Computed values

When HfSnPtSe6 (R3) (+2.4% biaxial strain in the (0001) plane) is calculated with vdW-DF3-opt2, the strain energy per atom is 8.128 meV per atom and the average of the two in-plane principal stresses (tension taken as positive) is 2.307 GPa. We ran hybrid DFT (HSE06) on LaIr2GaGe (P4/nmm, tetragonal) and found that its electronic density of states near the Fermi level (within about 0.4 eV) is 0.461 states/eV per atom. When NiPd2Te6 (P-31m) is calculated with r2SCAN+rVV10, the C11 is 130 GPa, the C12 is 51.1 GPa, the C13 is 37.4 GPa, the C33 is 66.6 GPa, the C44 is 21.4 GPa and the C15 is 9.2 GPa. We ran isotropic Eliashberg theory in r2SCAN on Ag3Al5 (Cm) and found that its superconducting Tc within the isotropic approximation to Eliashberg theory is 0.0 K. When YTi4Rh5 (P4/mmm, tetragonal) is calculated with DFT (r2SCAN), the imaginary part of the dielectric constant due to interband transitions at 3 eV is 19 and the imaginary part of the dielectric constant due to interband transitions at 5 eV is 12. When Ag2TeSe2S (Cmc2_1, orthorhombic) is calculated with r2SCAN+rVV10, the electron effective mass for density of states calculations is 2.5 m₀, the conduction band effective density of states Nc at room temperature is 1e+20 cm^-3, the ΔE to next CB is 0.00 eV, the mh is 1.8 m₀, the mh* (DOS) is 3.8 m₀ and the effective density of states in the valence band at room temperature is 1.9e+20 cm^-3. When Ti3SbN (Pm-3m, cubic) is calculated with DFT (r2SCAN), the K0 is 155 GPa. We ran WC on CuAlTe2 (copper aluminum ditelluride) (Pmn2_1, orthorhombic) and found that its formation energy from the elements is -0.17 eV atom⁻¹. When Fr2SnCl4 (I4/mmm) is calculated with r2SCAN+rVV10, the electron effective mass for density of states calculations is 0.85 m₀, the conduction band effective density of states Nc at room temperature is 2e+19 cm^-3, the ΔE to next CB is 0.00 eV, the mh is 0.22 m₀, the mh* (DOS) is 0.75 m₀ and the effective density of states in the valence band at room temperature is 1.6e+19 cm^-3. We ran r2SCAN with HSE06 band edges on substitutional Co on the Zr site (CoZr) in CaY2ZrO6 (R3, rhombohedral) (optimal growth conditions for forming the defect) (remark: further charges may be stable) and found that its formation energy in the 0 charge state with the Fermi level at the valence band maximum is 1.79 eV, its formation energy in the -1 charge state with the Fermi level at the valence band maximum is 4.11 eV and its formation energy in the -2 charge state with the Fermi level at the valence band maximum is 7.29 eV. We ran sX-LDA on Cs2NiBrCl5 (I4mm, tetragonal) and found that its calculated electronic band gap is 1.37 eV. We ran DFT (r2SCAN) on B2 PdAl (Pm-3m) and found that its unscreened plasma energy of the conduction electrons is 8.29 eV, its lowest plasmon energy is 2.38 eV, its width of the transparent window on the high-energy side of the plasmon is 0.00 eV, its plasmonic FOM (−Re ε/Im ε) at 633 nm is 6.1, its total solar absorptance of an opaque surface is 24 % and its T_lum (film thickness 10 nm) is 77 %.